Calculated properties

r²SCAN gives KCa3SbO6 [R-3c] a distance to the next valence band of 0.00 eV. r²SCAN gives half-Heusler TiPtGe a distance to the next valence band of 0.00 eV.